beta-Zr2N2S was studied in r²SCAN, where its average volume of zirconium atoms by Bader partitioning equals 11.3 Å^3, its average volume of nitrogen atoms by Bader partitioning equals 13.4 Å^3 and its average volume of sulfur atoms by Bader partitioning equals 23.5 Å^3.
Sr2CuZn intermetallic (#38) was studied in vdW-DF2, where its mean atomic volume equals 31.7 Å^3/atom.
GaSF (R3m) (at 2 GPa) was studied in HSE06+D3, where its a equals 3.610 Å, its c lattice constant equals 14.61 Å, its mass per unit volume equals 3.649 g cm⁻³, its average nearest-neighbour interatomic distance equals 1.931 Å, its min. Ga–1NN distance equals 1.759 Å and its maximum distance from Ga to its first-shell neighbors equals 1.759 Å.
Ta4WC2N3 (#156) was studied in SevenNet-0 (machine-learned potential), where its elastic modulus C44 equals 77.95 GPa, its Hill-averaged Poisson ratio equals 0.321, its vL (polycrystal) equals 5.381 km/s, its S-wave velocity of the polycrystalline material equals 2.763 km/s and its Debye temperature from elastic wave velocities equals 413.1 K.
Within r²SCAN, Ba2PdThO6 (Fm-3m) is found to have an avg. Bader charge (Ba) of 1.59 e, an avg. Bader charge (Pd) of 1.51 e, an avg. Bader charge (Th) of 2.63 e and an avg. Bader charge (O) of -1.22 e.
Within r²SCAN + SOC, HgInPSe (#160) (remark: The undoped crystal's own electrons and holes change the coefficient by 10 μV/K or more up to 10¹⁸ per cm³ at 300 K, up to 10¹⁹ at 600 K and up to 10¹⁹ at 900 K, and the second set's often at heavier doping and lower temperature too. Those values, of which some even have their sign reversed, hang on the gap, and on giving electrons and holes the same relaxation time. r2SCAN usually makes a gap too narrow. HSE06 gives these bands a gap of 0.55 eV) is found to have an undoped Seebeck coefficient at 300 K in the density-of-states scattering model of -298 uV/K, an undoped Seebeck coefficient at 600 K in the density-of-states scattering model of -140 uV/K and an undoped Seebeck coefficient at 900 K in the density-of-states scattering model of -95 uV/K.
Within vdW-DF-cx, Ce3Pd3Bi4 intermetallic (#220) is found to have a mean atomic volume of 24.4 Å^3/atom.
Within r²SCAN, titanium niobium phosphide (TiNbP) (#62) is found to have an electron occupation of the 3d subshell per titanium atom of 2.9, an occupied Ti 3d band center relative to the Fermi level of -2.06 eV, an electron occupation of the 4d subshell per niobium atom of 4.5, an occupied Nb 4d band center relative to the Fermi level of -2.78 eV, an electron occupation of the 3p subshell per phosphorus atom of 3.7 and an occupied P 3p band center relative to the Fermi level of -4.76 eV.
Within r²SCAN+U, yttrium aluminum chromium oxide (Y2AlCrO6) (#14) is found to have a hole eff. mass (10° from [10−1]) of 3.9 mₑ, an effective hole mass parallel to b of 7.3 mₑ and a hole eff. mass (25° from [101]) of 8.1 mₑ.
Within r²SCAN, ZrTi3Ni12 intermetallic (#123) is found to have a λ at the reflectance dip of 530 nm and a minimum reflectance of the dip of 63 %.
Within r²SCAN+U, bismuth gallium chromium oxide (BiGa2CrO6) (#15) is found to have an effective hole mass parallel to b of 4.7 mₑ, a valence-band hole effective mass at an angle of 18° to the reciprocal axis a* of 7.6 mₑ and an effective mass of holes at 18° to the c-axis of 11 mₑ.
Within r²SCAN+U, Ni2VBO6 (#62) is found to have an electron occupation of the 2p subshell per oxygen atom of 4.9 and a centre of gravity of the occupied O 2p states with respect to the top of the valence band of -3.51 eV.